AuSr2Te (Cmcm) by r2SCAN+rVV10 -> elastic tensor component C44 15.7 GPa, elastic tensor component C55 33.3 GPa, elastic tensor component C66 10.5 GPa
CrSmS3 (Pnma) by r2SCAN meta-GGA -> elastic tensor component C11 125 GPa, elastic tensor component C12 59.9 GPa, elastic tensor component C13 77.1 GPa, elastic tensor component C22 186 GPa, elastic tensor component C23 52.2 GPa, elastic tensor component C33 179 GPa
Ag3SiF8 (C222) by r2SCAN meta-GGA (remark: elastically unstable) -> elastic tensor component C11 23.3 GPa, elastic tensor component C12 20.0 GPa, elastic tensor component C13 27.8 GPa, elastic tensor component C22 36.4 GPa, elastic tensor component C23 39.0 GPa, elastic tensor component C33 103 GPa
La2CuGaSe5 (Cmc21) by r2SCAN+rVV10 -> elastic tensor component C11 127 GPa, elastic tensor component C12 34.8 GPa, elastic tensor component C13 38.7 GPa, elastic tensor component C22 81.2 GPa, elastic tensor component C23 34.9 GPa, elastic tensor component C33 88.0 GPa
Ga2CaBa2As4 (C2/m) by r2SCAN+rVV10 -> elastic tensor component C46 2.1 GPa
YIn2GaS6 (C2/c) by r2SCAN+rVV10 -> elastic tensor component C46 4.4 GPa
Ni2Fe (C2/m) by r2SCAN meta-GGA -> elastic tensor component C11 265 GPa, elastic tensor component C12 160 GPa, elastic tensor component C13 167 GPa, elastic tensor component C22 331 GPa, elastic tensor component C23 94.2 GPa, elastic tensor component C33 364 GPa
AgAlSi3O8 (P-1) by r2SCAN meta-GGA -> elastic tensor component C24 -19.2 GPa, elastic tensor component C25 -6.6 GPa, elastic tensor component C26 -7.6 GPa, elastic tensor component C34 -15.5 GPa, elastic tensor component C35 -8.1 GPa, elastic tensor component C36 -3.6 GPa
Sc3GeN2 (P63/mmc) by r2SCAN meta-GGA -> elastic tensor component C11 298 GPa, elastic tensor component C12 78.4 GPa, elastic tensor component C13 76.0 GPa, elastic tensor component C33 296 GPa, elastic tensor component C44 107 GPa
CoBa2F6 (P-1) by r2SCAN+U -> elastic tensor component C24 -0.5 GPa, elastic tensor component C25 0.0 GPa, elastic tensor component C26 0.0 GPa, elastic tensor component C34 -0.3 GPa, elastic tensor component C35 0.3 GPa, elastic tensor component C36 -0.7 GPa
Sc3Ti2NbN6 (C2/m) by r2SCAN meta-GGA -> elastic tensor component C46 19.6 GPa
Ba6Si2O (P21/c) by r2SCAN meta-GGA -> elastic tensor component C11 40.1 GPa, elastic tensor component C12 18.0 GPa, elastic tensor component C13 16.8 GPa, elastic tensor component C22 29.3 GPa, elastic tensor component C23 14.8 GPa, elastic tensor component C33 37.1 GPa
Sr6Te5Se (C2/m) by r2SCAN+rVV10 -> elastic tensor component C11 68.5 GPa, elastic tensor component C12 18.9 GPa, elastic tensor component C13 26.5 GPa, elastic tensor component C22 68.4 GPa, elastic tensor component C23 26.4 GPa, elastic tensor component C33 60.9 GPa
AuPt2Rh (R-3m) by r2SCAN meta-GGA -> elastic tensor component C11 327 GPa, elastic tensor component C12 166 GPa, elastic tensor component C13 155 GPa, elastic tensor component C33 319 GPa, elastic tensor component C44 44.9 GPa, elastic tensor component C14 18.8 GPa
V2Ga (Cmcm) by r2SCAN meta-GGA -> elastic tensor component C11 253 GPa, elastic tensor component C12 90.8 GPa, elastic tensor component C13 129 GPa, elastic tensor component C22 201 GPa, elastic tensor component C23 111 GPa, elastic tensor component C33 182 GPa
Sr2Ni3Si2 (Pmma) by r2SCAN meta-GGA -> elastic tensor component C44 30.0 GPa, elastic tensor component C55 65.5 GPa, elastic tensor component C66 45.9 GPa
Ir6ScY5 (Cmmm) by r2SCAN meta-GGA -> elastic tensor component C44 61.4 GPa, elastic tensor component C55 61.6 GPa, elastic tensor component C66 48.3 GPa
NiCo3Ti4 (R-3m) by r2SCAN meta-GGA -> elastic tensor component C11 266 GPa, elastic tensor component C12 111 GPa, elastic tensor component C13 101 GPa, elastic tensor component C33 277 GPa, elastic tensor component C44 69.6 GPa, elastic tensor component C14 -13.6 GPa
Cu6SrP2 (P4/mmm) by r2SCAN meta-GGA -> elastic tensor component C11 183 GPa, elastic tensor component C12 3.3 GPa, elastic tensor component C13 65.3 GPa, elastic tensor component C33 115 GPa, elastic tensor component C44 39.7 GPa, elastic tensor component C66 12.4 GPa
PtPd4Ni (C2/m) by r2SCAN meta-GGA -> elastic tensor component C46 -15.9 GPa
PtGe2 (P21/c) by r2SCAN meta-GGA -> elastic tensor component C46 -13.6 GPa
Sr2SnSe3F2 (Pnma) by r2SCAN meta-GGA -> elastic tensor component C11 89.2 GPa, elastic tensor component C12 35.6 GPa, elastic tensor component C13 19.5 GPa, elastic tensor component C22 79.3 GPa, elastic tensor component C23 33.4 GPa, elastic tensor component C33 75.3 GPa
AlWGe (Fdd2) by r2SCAN meta-GGA -> elastic tensor component C11 393 GPa, elastic tensor component C12 123 GPa, elastic tensor component C13 71.8 GPa, elastic tensor component C22 428 GPa, elastic tensor component C23 97.3 GPa, elastic tensor component C33 323 GPa
ordered Hf0.5Zr0.5Al (Amm2) by r2SCAN meta-GGA -> elastic tensor component C44 72.1 GPa, elastic tensor component C55 72.8 GPa, elastic tensor component C66 132 GPa
Mo4K2O13 (P-1) by r2SCAN meta-GGA -> elastic tensor component C45 -3.9 GPa, elastic tensor component C46 -4.1 GPa, elastic tensor component C56 3.0 GPa
In4LaSr (Imm2) by r2SCAN meta-GGA -> elastic tensor component C44 20.4 GPa, elastic tensor component C55 28.8 GPa, elastic tensor component C66 35.8 GPa
SnK2S3 (P-1) by r2SCAN+rVV10 -> elastic tensor component C24 8.1 GPa, elastic tensor component C25 -1.1 GPa, elastic tensor component C26 -0.2 GPa, elastic tensor component C34 -1.2 GPa, elastic tensor component C35 0.9 GPa, elastic tensor component C36 0.4 GPa
HfMnFe (Imma) by r2SCAN meta-GGA -> elastic tensor component C44 82.5 GPa, elastic tensor component C55 97.5 GPa, elastic tensor component C66 73.2 GPa
C12H11CdCl2N5O3 (P-1) by r2SCAN+rVV10 -> elastic tensor component C44 10.8 GPa, elastic tensor component C55 15.2 GPa, elastic tensor component C66 5.8 GPa, elastic tensor component C14 -4.1 GPa, elastic tensor component C15 -1.7 GPa, elastic tensor component C16 0.8 GPa
Na5Hf2F13 (C2/m) by r2SCAN meta-GGA -> elastic tensor component C46 4.5 GPa
Ti4MgLa3O12 (P1) by r2SCAN+U -> elastic tensor component C44 80.0 GPa, elastic tensor component C55 62.0 GPa, elastic tensor component C66 87.5 GPa, elastic tensor component C14 -3.0 GPa, elastic tensor component C15 -2.8 GPa, elastic tensor component C16 16.5 GPa
Al2Ir2CrTi2Mg (P-4m2) by r2SCAN meta-GGA -> elastic tensor component C11 333 GPa, elastic tensor component C12 62.1 GPa, elastic tensor component C13 136 GPa, elastic tensor component C33 248 GPa, elastic tensor component C44 134 GPa, elastic tensor component C66 65.2 GPa